Computed values

According to hybrid DFT (HSE06), Cu2CdSiS2Te2 (C2) has a mean interatomic distance between sulfur and its 4 nearest neighbouring atoms of 2.358 Å.